DFT results

According to a test of r²SCAN+U's magnetic order (no splitting calculated), Bi2CoFeO6 [P1, No. 1] has an average altermagnetic splitting ⟨ΔE⟩ from HSE06 of 0.000 eV.
According to a study of an altermagnet's splitting in HSE06 (with r²SCAN+rVV10's k-mesh correction), InMn2O4 [Imma, No. 74] has an average altermagnetic splitting ⟨ΔE⟩ from HSE06 of 0.067 eV.
According to a test of r²SCAN+U+rVV10's magnetic order (no splitting calculated), Cl6FeMn2 [C2/m, No. 12] has an average altermagnetic splitting ⟨ΔE⟩ from HSE06 of 0.000 eV.
According to a test of r²SCAN+U's magnetic order (no splitting calculated), CrO6TeYb [P-31c, No. 163] has an average altermagnetic splitting ⟨ΔE⟩ from HSE06 of 0.000 eV.
At the a study of an altermagnet's splitting in HSE06 (with r²SCAN+rVV10's k-mesh correction) level, NaVCl3 [Pnma] (remark: from a coarse k-mesh) shows an average altermagnetic splitting ⟨ΔE⟩ from HSE06 of 0.004 eV.
According to a test of r²SCAN+rVV10's magnetic order (no splitting calculated), As4Fe2Na4Ti [I-42m, No. 121] has an average altermagnetic splitting ⟨ΔE⟩ from HSE06 of 0.000 eV.
At the a study of an altermagnet's splitting in HSE06 (with r²SCAN's k-mesh correction) level, RbMn2As2H [I4mm] (remark: from a coarse k-mesh) shows an average altermagnetic splitting ⟨ΔE⟩ from HSE06 of 0.317 eV.
At the a study of an altermagnet's splitting in HSE06 (with r²SCAN+U+rVV10's k-mesh correction) level, Cl7W2 [P4_2/mmc, No. 131] shows an average altermagnetic splitting ⟨ΔE⟩ from HSE06 of 0.043 eV.
According to a test of r²SCAN+rVV10's magnetic order (no splitting calculated), Cr2CsF6 [Imma, No. 74] has an average altermagnetic splitting ⟨ΔE⟩ from HSE06 of 0.000 eV.
At the a test of r²SCAN+U's magnetic order (no splitting calculated) level, Mg4Ni2PtO8 [Pmmm] shows an average altermagnetic splitting ⟨ΔE⟩ from HSE06 of 0.000 eV.
According to a study of an altermagnet's splitting in HSE06 (with r²SCAN+rVV10's k-mesh correction), CoO3Te [Pnma, No. 62] has an average altermagnetic splitting ⟨ΔE⟩ from HSE06 of 0.017 eV.
At the a test of r²SCAN+U's magnetic order (no splitting calculated) level, NaGeVO4 [Pnma] shows an average altermagnetic splitting ⟨ΔE⟩ from HSE06 of 0.000 eV.
At the a test of r²SCAN's magnetic order (no splitting calculated) level, Rb3MnH5 [I4/mcm] shows an average altermagnetic splitting ⟨ΔE⟩ from HSE06 of 0.000 eV.
According to a study of an altermagnet's splitting in HSE06 (with r²SCAN+U's k-mesh correction), Fe2O5V [P4_122, No. 91] (remark: from a coarse k-mesh) has an average altermagnetic splitting ⟨ΔE⟩ from HSE06 of 0.254 eV.
At the a study of an altermagnet's splitting in HSE06 (with r²SCAN's k-mesh correction) level, H3LiMn [R3c, No. 161] shows an average altermagnetic splitting ⟨ΔE⟩ from HSE06 of 0.066 eV.
At the a test of r²SCAN+U's magnetic order (no splitting calculated) level, dwornikite (NiSO4·H2O) shows an average altermagnetic splitting ⟨ΔE⟩ from HSE06 of 0.000 eV.